| Compound | Space group | System | Theory | Remark | Result |
|---|---|---|---|---|---|
| Ni5Cu2Zn5 | C2/m | - | r2SCAN meta-GGA | - | interband contribution to ε2 at 0.5 eV 93; interband contribution to ε2 at 0.75 eV 50; interband contribution to ε2 at 1 eV 33; interband contribution to ε2 at 1.25 eV 27; interband contribution to ε2 at 1.5 eV 20; interband contribution to ε2 at 2 eV 14 |
| MnMg3H7 | P63/mmc, No. 194 | - | r2SCAN meta-GGA | - | ratio of bulk to shear moduli (K/G) 1.27; longitudinal speed of sound 7.77 km s⁻¹; shear-wave speed cs 4.81 km s⁻¹; mean sound velocity vm 5.31 km s⁻¹; TD 769 K; minimum phonon thermal conductivity 2.3 W/m-K |
| PdPt7Ge3Si5 | Pm, No. 6 | neutral Pt vacancy (VPt) (next to 1 Ge, 4 Pt and 5 Si), supercell of 32 atoms | HSE06 hybrid DFT | - | average DOS within approximately ±0.4 eV of the Fermi level 0.212 states/eV per atom |
| CuMnCr4S8 | F-43m | - | r2SCAN meta-GGA | - | maximum phonon wavenumber 379 cm^-1; average phonon frequency 238 cm^-1; ΘD from the first moment of the phonon DOS 456 K; maximum phonon gap 12 cm^-1; zero-point vibrational energy (ZPVE) 44.2 meV/atom; cV(298 K) 0.531 J/g·K |
| ReWVTa | F-43m, No. 216 | - | r2SCAN meta-GGA | - | magnetization M 0.00 μB per atom |
| Zn3TeSe2 | Cc, No. 9 | 300 K | r2SCAN+rVV10 | - | phonon frequency at 50% of cumulative κ_lat (grain size 100 nm) 53 cm^-1; phonon frequency at 90% of cumulative κ_lat (grain size 100 nm) 108 cm^-1 |
| OsRb4O4 | I4/m, No. 87 | - | r2SCAN meta-GGA | - | minimum Os–O interatomic distance 1.90 Å; minimum Rb–O interatomic distance 2.70 Å |
| BiSrKCl6 | P-31c, No. 163 | - | r2SCAN shifted to the HSE06 gap + SOC | - | optical absorption edge at 1 μm⁻¹ (direct transitions only) 4.09 eV; calculated onset–gap separation (E_onset − E_gap) 0.00 eV; optical absorption edge at 10 μm⁻¹ (direct transitions only) 4.09 eV; direct absorption coefficient at 589 nm 0.00 per μm; theoretical maximum power conversion efficiency of a 0.5 μm thick solar cell from direct absorption 0.0 % |
| Cs2LiGaP2 | Ibam | - | r2SCAN+rVV10 | - | average Bader charge of Cs 0.69 e; average Bader charge of Li 0.87 e; average Bader charge of Ga 0.78 e; average Bader charge of P -1.51 e |
| VTaBr6 | P-31m, No. 162 | - | r2SCAN+U+rVV10 | - | main component Vzz of the EFG tensor at Ta -30.0 ×10²¹ V/m²; quadrupole asymmetry parameter for tantalum 0.01; abs(CQ) for Ta 2296 MHz; highest NQR transition frequency for Ta 492 MHz; main component Vzz of the EFG tensor at V -0.67 ×10²¹ V/m²; quadrupole asymmetry parameter for vanadium 0.01 |
| SnY6S4 | Cmcm, No. 63 | - | r2SCAN meta-GGA | - | DOS(EF) (with SOC) 0.41 per eV per atom |
| GaInMgTe4 | I-4, No. 82 | 300 K | r2SCAN+rVV10 | - | cubic-to-harmonic force ratio in percent at classical thermal displacements 20; percentage contribution of four-phonon processes to the scattering of heat-carrying phonons 9; wave-like tunneling share of κL in percent 1 |
| Pt2Zr3Sc | Pmc21, No. 26 | - | r2SCAN meta-GGA | - | n(Sc 3d) per atom summed over filled states 1.7; barycentre of the filled part of the Sc 3d band referenced to the Fermi energy -1.83 eV; n(Zr 4d) per atom summed over filled states 3.1; barycentre of the filled part of the Zr 4d band referenced to the Fermi energy -2.24 eV; n(Pt 5d) per atom summed over filled states 8.8; barycentre of the filled part of the Pt 5d band referenced to the Fermi energy -4.21 eV |
| Cu3O2 | R-3m | (01-12) surface, ending in O over 2 Cu and, on the other side, ending in Cu over O | r2SCAN meta-GGA | - | mean E_surf 0.49 J m-2; average of the principal surface stresses (mean of both faces, tension positive) -0.5 N/m |
| LiZn2ScSe4 | I-42m | at 1.5 GPa | r2SCAN meta-GGA | - | lowest optical phonon frequency at Γ (imaginary shown as negative) 67.23 cm^-1; ε∞ (isotropic average) 5.720; n∞ (orientational average) 2.392; double refraction (ne − no) 0.064 |
| Cr2NiAg2Se6 | C2/m, No. 12 | - | r2SCAN meta-GGA | metallic, and in good metals electrons carry most of the heat | ratio of bulk to shear moduli (K/G) 3.48; longitudinal speed of sound 3.59 km s⁻¹; shear-wave speed cs 1.63 km s⁻¹; mean sound velocity vm 1.84 km s⁻¹; TD 200 K; minimum phonon thermal conductivity 0.51 W/m-K |
| Sc2Ge | P4/nmm, No. 129 | - | PET-MAD-S 1.6 (machine-learned potential) | - | lowest optical phonon frequency at Γ (imaginary shown as negative) 115.5 cm^-1 |
| LaLi3I6 | C2, No. 5 | - | r2SCAN+rVV10 | - | average volume per atom 34.4 Å^3/atom |
| Ga3AsSe3 | Cm, No. 8 | 300 K | r2SCAN+rVV10 | - | median vg of heat-carrying phonons along the κ_max direction 1.5 km s⁻¹; median heat-carrier lifetime in the most thermally conductive direction 22 ps |
| amorphous SnO2 | - | interstitial Cl | HSE06 hybrid DFT | this method failed its lab check; a learned potential made the glass; often metastable | site-to-site spread (1σ) of the (+1/0) transition level above the valence band maximum 0.30 eV |
| LiKS | P-6m2, No. 187 | - | DFT (PBEsol) | - | electron effective mass m* 0.34 m0 |
| ScYS3 | Pnma, No. 62 | - | r2SCAN meta-GGA | - | conduction-band density-of-states effective mass 2.4 m0; Nc at 300 K 9.4e+19 cm⁻³; ΔE to next CB 0.00 eV; effective mass (holes) 0.64 m0; valence-band density-of-states effective mass 0.86 m0; effective valence band density of states (300 K) 2e+19 cm⁻³ |
| Pb3Cd2S3Te2 | R3m | +1.5% uniaxial strain along [1-100] | WC | - | calculated band gap 0.57 eV |
| GaIr2Co2Mn2Si | P-4m2, No. 115 | - | r2SCAN meta-GGA | - | DOS(EF) (with SOC) 0.32 per eV per atom |